Computed values

At the r2SCAN meta-GGA level, InIrLa (C2/m) shows an average QTAIM atomic volume of La of 22.6 Å3, an average QTAIM atomic volume of Ir of 25.5 Å3 and an average QTAIM atomic volume of In of 24.8 Å3.